Calculated properties

## SrAu₂O₄ (I4₁/a, No. 88), Y substitutional on Sr (YSr)
HSE06 hybrid DFT results
remark: further charges may be stable
(+1/0) charge transition level above the VBM: 2.69 eV
donor ionization energy (+1/0): 0.56 eV

## 4H-silicon carbide, As substitutional on Si adjacent to a vanadium substitutional on Si
r2SCAN meta-GGA results
(+2/+1) charge transition level above the VBM: 0.49 eV
(+1/0) charge transition level above the VBM: 1.34 eV

## SrLuCuS₃ (Cmcm, No. 63), N substitutional on S (NS), Wyckoff position 4c at (0, 0.93, 0.25)
r²SCAN with HSE06 band edges results
remark: further charges may be stable
acceptor ionization energy (0/-1): 0.46 eV
(0/-1) charge transition level below the CBM: 1.80 eV

## MoO3-II (P21/m), interstitial Cu
r²SCAN+rVV10 with HSE06 band edges results
remark: further charges may be stable
(+3/+2) charge transition level above the VBM: 0.53 eV
(+3/+2) charge transition level below the CBM: 2.75 eV
(+2/+1) charge transition level above the VBM: 1.77 eV
(+2/+1) charge transition level below the CBM: 1.52 eV
(+1/0) charge transition level above the VBM: 2.83 eV
donor ionization energy (+1/0): 0.45 eV

## KTP-type KSnO(PO₄), Cl substitutional on O (ClO), Wyckoff position 4a (0.24, 0.54, 0.68)
HSE06 hybrid DFT results
remark: further charges may be stable
(+1/-1) charge transition level above the VBM: 4.20 eV
(+1/-1) charge transition level below the CBM: 0.98 eV

## melt-quenched amorphous Al₂₅Hf₁₂.₅O₆₂.₅ (at.%), In substitutional on Al (InAl), site average
HSE06 hybrid DFT results
remark: this method failed its lab check; a learned potential made the glass; the carrier often lies away from the defect
(+1/0) charge transition level above the VBM: 0.90 eV
donor ionization energy (+1/0): 4.83 eV

## amorphous ZrO2, Co on Zr's site, mean over sites
r2SCAN meta-GGA results
remark: the same calculation in HSE06 failed its lab check; a learned potential made the glass
(+1/0) charge transition level above the VBM: 0.38 eV
acceptor ionization energy (0/-1): 0.96 eV
(-1/-2) charge transition level above the VBM: 1.88 eV
(-2/-3) charge transition level above the VBM: 3.83 eV
(+1/-1) charge transition level above the VBM: 0.67 eV

## amorphous Hf2Si2O5N2, O on N's site, mean over sites
r2SCAN meta-GGA results
remark: the same calculation in HSE06 failed its lab check in oxides; a learned potential made the glass
(+1/0) charge transition level above the VBM: 2.88 eV
acceptor ionization energy (0/-1): 3.02 eV
(+1/-1) charge transition level above the VBM: 2.95 eV

## monoclinic hafnia (P2₁/c, No. 14), Ba substitutional on Hf adjacent to a S substitutional on O (BaHf–SO)
PBE0 results
(+2/0) charge transition level above the VBM: 2.69 eV
(0/-2) charge transition level above the VBM: 3.14 eV

## M-type LuTaO4 (C2/c), interstitial Ta
DD-RSH-CAM results
(+5/+3) charge transition level above the VBM: 3.82 eV
(+5/+3) charge transition level below the CBM: 3.11 eV
(+3/+2) charge transition level above the VBM: 4.30 eV
(+3/+2) charge transition level below the CBM: 2.63 eV
(+2/+1) charge transition level above the VBM: 4.37 eV
(+2/+1) charge transition level below the CBM: 2.57 eV

## ScAlTeO6 (P-31c), O vacancy
HSE06 hybrid DFT results
remark: further charges may be stable
(+2/+1) charge transition level above the VBM: 2.12 eV
(+2/+1) charge transition level below the CBM: 3.18 eV
(+1/0) charge transition level above the VBM: 2.18 eV
donor ionization energy (+1/0): 3.11 eV

## TlCuThSe₃ (Cmcm, No. 63), N substitutional on Se (NSe), 8f site at (0, 0.37, 0.57)
r²SCAN+rVV10 with HSE06 band edges results
remark: further charges may be stable
acceptor ionization energy (0/-1): 0.42 eV
(0/-1) charge transition level below the CBM: 1.84 eV